DFT results

intermetallic Fe2Pd3Pt (Cmmm, orthorhombic) | r²SCAN+SOC | magnetic hardness parameter κ 0.94 | theoretical maximum energy product 234 kJ/m³ | magnetization due to electron spin 1.08 T
Ca2MgNi9 (R-3m) | r²SCAN+SOC | magnetic hardness parameter κ 2.60 | theoretical maximum energy product 11 kJ/m³ | magnetization due to electron spin 0.24 T